crystal	space group	system	experiment	functional	remark	result
ZnAs2	P43212	O on As's site, site 8b at 0.0 0.98 0.87	-	r2SCAN with HSE06 band edges	-	ZPL energy for hole capture by the -1 charge state 0.89 eV; E_rel (h⁺ capture at q = -1) 0.33 eV; mean phonon energy ħω for hole capture at q = -1 14 meV; lower limit on the Huang–Rhys factor for hole capture by a center of charge -1 23.1; classical energy barrier for hole capture by multiphonon emission at charge -1 0.23 eV; emission peak energy for radiative hole capture in charge state -1 0.56 eV
Ag2In2SeS3	C2	-	-	r2SCAN+rVV10 shifted to the HSE06 gap	-	calculated absorption onset energy minus bandgap 0.10 eV; direct-transition absorption onset at α = 10 × 10⁴ cm⁻¹ 2.72 eV; absorption coefficient at 589 nm from direct transitions 6.3 per μm; theoretical maximum power conversion efficiency of a 0.5 μm thick solar cell from direct absorption 30.3 %
Pu2C3-type Lu2C3	-	-	-	r2SCAN	-	mean atomic volume 12.7 Å³/atom
In2Pd3Mn	Cmmm	-	-	r2SCAN	-	magnetic moment 0.00 μB per atom
FeSb2Se4	C2/m	-	-	HSE06	-	calculated electronic band gap 1.39 eV
CsAg2IrCl8	P-1	-	-	HSE06	-	largest sphere-integrated Ir moment magnitude 0.48 Bohr magnetons; largest sphere-integrated Ag moment magnitude 0.25 Bohr magnetons; largest sphere-integrated Cl moment magnitude 0.20 Bohr magnetons
Al2Ti5C3 MAX phase	-	neutral C monovacancy (V(C)), C-rich growth conditions, 6c site at fractional coordinates (0, 0, 0.36)	-	r2SCAN	-	formation energy before relaxation 2.99 eV; change in net magnetic moment 0.0 Bohr magnetons
YPd2In	P63/mmc	-	-	r2SCAN	-	abs. cross section per particle volume (small sphere in water, 400–700 nm) 27 μm²/μm³; abs. cross section per particle volume (small sphere in water, 700–1350 nm) 5.3 μm²/μm³
SiO2(100) (rutile type)/Ni(111) interface	-	-	Ni on SiO2: work of adhesion = 1.02 J/m² (liquid metal, sessile drop)	r2SCAN+rVV10	this method failed a lab check: a work of adhesion's change between two substrates	work of separation 0.65 J/m2; W_adh (upper limit 2 × metal surface energy) 0.65 J/m2; equilibrium contact angle 138 deg
AuPt2B	R-3m	-	-	r2SCAN	-	average Bader volume of Pt 16.6 Å^3; average Bader volume of Au 19.1 Å^3; average Bader volume of B 5.8 Å^3
1L BiOI/Pd(110) interface	-	-	-	r2SCAN+rVV10 with HSE06 band edges	this method failed a lab check: a barrier's change between two contacts, against spectra	barrier height ΦBp 2.246 eV
Cu3Ru4O12	Im-3	-	-	r2SCAN+U	-	abs. cross section per particle volume (small sphere in water, 400–700 nm) 15 μm²/μm³; abs. cross section per particle volume (small sphere in water, 700–1350 nm) 9.1 μm²/μm³
HfTeSe4	P2/m	sheet, 2 layers	-	HSE06+D3(BJ)	doubtful	conduction-band effective mass 0.18 m_e
RhYTeO6	P-31c	holes	-	r2SCAN + SOC	The holes are so heavy that they may hop rather than move in bands, which the calculation assumes	Seebeck coefficient S at room temperature and doping concentration 1e+18 cm⁻³ 836 μV/K; Seebeck coefficient S at room temperature and doping concentration 1e+19 cm⁻³ 638 μV/K; Seebeck coefficient S at room temperature and doping concentration 1e+20 cm⁻³ 439 μV/K; Seebeck coefficient S at room temperature and doping concentration 1e+21 cm⁻³ 238 μV/K
HfZrRuIr	F-43m	-	-	r2SCAN	-	ΔHf -0.84 eV atom⁻¹
AlCa3Sb3(001) surface	Pnma	-	-	r2SCAN	-	surface energy per unit area 0.53 J/m2